Calculations on zinc-blende SiGe in F-43m (-2.4% biaxial strain in the (001) plane) with PBEsol yield a lowest q = 0 optical phonon frequency ν_opt (minus sign if imaginary) of 419.7 cm⁻¹.

With PBEsol, we obtain for Rb2PtC2 in P-3m1 a lowest q = 0 optical phonon frequency ν_opt (minus sign if imaginary) of 36.80 cm⁻¹, a directionally averaged lattice thermal conductivity κL at 300 K of 7.163 W/mK, a phonon thermal conductivity κph in the plane normal to c at 300 K of 1.475 W/mK, a c-axis lattice thermal conductivity at 300 K of 18.54 W/mK and a directionally averaged lattice thermal conductivity at 300 K without isotope scattering of 7.225 W/mK.

With PBEsol, we obtain for cuprite (red copper oxide) (under 20 GPa) a lowest q = 0 optical phonon frequency ν_opt (minus sign if imaginary) of 47.59 cm⁻¹ and a birefringence (ne − no) of 0.000.

Calculations on ScYN₂ in #115 with PBEsol yield a lowest q = 0 optical phonon frequency ν_opt (minus sign if imaginary) of 203.6 cm⁻¹, an average ε∞ of 6.850, a directionally averaged lattice thermal conductivity κL at 300 K of 41.58 W/mK, a phonon thermal conductivity κph in the plane normal to c at 300 K of 46.44 W/mK, a c-axis lattice thermal conductivity at 300 K of 31.86 W/mK and a directionally averaged lattice thermal conductivity at 300 K without isotope scattering of 41.59 W/mK.

With r2SCAN, we obtain for Mo₃Ag in #123 a lowest q = 0 optical phonon frequency ν_opt (minus sign if imaginary) of 141.0 cm⁻¹.

With PBEsol, we obtain for zinc silicon nitride in #160 a lowest q = 0 optical phonon frequency ν_opt (minus sign if imaginary) of 163.5 cm⁻¹.

Calculations on niobium monophosphide in #187 with SevenNet-l3i5 (machine-learned potential) yield a lowest q = 0 optical phonon frequency ν_opt (minus sign if imaginary) of 321.0 cm⁻¹.

Calculations on InPd in P-6m2 (on the lattice of LiPd) with PET-OMat-S (machine-learned potential) yield a lowest q = 0 optical phonon frequency ν_opt (minus sign if imaginary) of 150.2 cm⁻¹.